Computed values

DFT-LDA gives Cd1 Pb1 S1 Se1 in P3m1 a unit-cell volume (4 atoms) of 105.9 Å³.

DFT (r2SCAN) predicts that Pd5 Zn1 in R32 has a unit-cell volume (hexagonal axes, Z = 3) of 264.8 Å³ and a volume per atom of 14.71 Å³.

PET-OMat-S (machine-learned potential) gives As1 C2 Si1 Ta4 in P-6m2 a unit-cell volume of 113.1 Å³ and a number of formula units Z of 1.

MACE-MPA-0 (machine-learned potential) predicts that C1 Hf1 N4 W4 in R3m has a unit-cell volume (hexagonal axes, Z = 3) of 326.1 Å³.

DFT (r2SCAN) predicts that Se2 Te1 Y2 in Immm has a unit-cell volume of 322.2 Å³ and a number of atoms in the cell of 10.

DFT (r2SCAN) gives Co1 O48 Rh8 Sr7 Te8 in P1 a unit-cell volume (Z = 1) of 1003 Å³ and a volume per atom of 13.93 Å³.

vdW-DF-cx predicts that Mo2 Nb1 in Fmmm has a unit-cell volume of 193.4 Å³ and a number of atoms in the cell of 12.

DFT (PBEsol) predicts that Al1 Rh3 in Pm-3m has a unit-cell volume of 54.07 Å³ and a number of atoms in the cell of 4.

DFT (r2SCAN) predicts that Ga2 Mn1 in P-1 has a unit-cell volume (6 atoms) of 91.08 Å³.

PBE+D3(BJ) gives alpha′-Ag3In in Pm-3m a unit-cell volume of 72.03 Å³, a number of formula units Z of 1 and a volume per atom of 18.01 Å³.

DFT (r2SCAN) predicts that Ag1 Bi2 O6 V1 in Cc has a unit-cell volume of 616.4 Å³ and a number of atoms in the cell of 40.

DFT (PBEsol) predicts that F8 Tl1 V1 in Amm2 has a unit-cell volume of 270.4 Å³, a number of formula units Z of 2 and a volume per atom of 13.52 Å³.